DFT results

With HSEsol, we obtain for orthorhombic holmium orthoferrite a total (electronic + ionic) dielectric constant of 24.2.

With r2SCAN meta-GGA, we obtain for orthorhombic ordered K0.5Li0.5BaB6Se [Imm2] a bulk modulus B_0 of 70 GPa.

Calculations on monoclinic ordered Sn0.25Ge0.75Se0.25Te0.75 [Pm] with rVV10 yield an electron band mass of 0.22 m₀.

With HSE06 hybrid DFT, we obtain for orthorhombic MoCo5 [Cmmm] (on the lattice of FeCo5) a computed bandgap energy of 0.00 eV.

Calculations on tetragonal MgPd2Au [P4/mmm] with r2SCAN meta-GGA yield a reflectivity (450 nm) of 58 %, a reflectivity (550 nm) of 58 %, a reflectivity (633 nm) of 60 % and a reflectivity (650 nm) of 59 %.

With DFT-LDA, we obtain for rhombohedral TiInBr6 [R-3] an enthalpy of formation of -1.36 eV atom⁻¹.

Calculations on Cu3Au-type PtNi3 (+2% biaxial strain in the (111) plane) with DFT (PBEsol) yield an orbital contribution to the magnetic moment of the most magnetic element of 0.026 Bohr magnetons, an E(ε) − E(0) of 12.45 meV per atom and a mean in-plane stress (negative in compression) of 8.347 GPa.

Calculations on monoclinic NaSiH [P2_1/m] with r2SCAN meta-GGA yield a lowest ω_opt(Γ) (< 0 if imaginary) of 131.5 cm-1.

With r2SCAN meta-GGA, we obtain for monoclinic C4H7BrINTe2 [Cc] (at 6 GPa) a reciprocal of the direction-averaged inverse hole effective mass of 1.677 m₀.

Calculations on trigonal NaMnAlF6 [P-31c] with r²SCAN+U yield a Néel transition temperature of 1.7 K, a mean-field transition temperature T_MF of 2.1 K, a paramagnetic Curie temperature θ_p of -1.0 K, a magnon bandwidth W of 0.24 meV, a highest magnon speed of 0.11 km/s and a minimum magnon velocity v_min of 0.09 km/s.

Calculations on monoclinic SmMoO4F [P2_1/c] (at 600 K) with r2SCAN meta-GGA yield a cubic anharmonicity of the forces at classical thermal amplitudes as a percentage of the harmonic term of 20, a % of heat-carrying phonon scattering from 4ph processes of 34 and an off-diagonal contribution to lattice thermal conductivity in percent of 40.

Calculations on monoclinic AgMg(SO4)2 [P2_1/c] with r2SCAN meta-GGA yield an average volume of silver atoms by Bader partitioning of 16.2 Å^3, an average volume of magnesium atoms by Bader partitioning of 4.8 Å^3, an average volume of sulfur atoms by Bader partitioning of 3.5 Å^3 and an average volume of oxygen atoms by Bader partitioning of 15.0 Å^3.

Calculations on rhombohedral Sc2GeCl2 [R-3m] with HSE06+D3(BJ) (remark: doubtful) yield a computed lowest direct bandgap of 1.025 eV.

Calculations on AgInSnTe3Se [P1] with HSE06 hybrid DFT yield an enthalpy of formation of -0.36 eV atom⁻¹.

Calculations on a substitutional barium impurity at the cesium site (Ba_Cs) in hexagonal Cs3B6H12Se4Br [P6_3mc] with r²SCAN with HSE06 band edges yield a transition level (−/+) above E_v of 4.28 eV and a transition level (−/+) below E_c of 1.34 eV.

Calculations on tetragonal CaCu3Ga4 [P4/mmm] with r2SCAN meta-GGA yield a CIELAB lightness L* of 87, an a* value of -4, a color parameter b* of 8 and a CIELAB chroma C* of 9.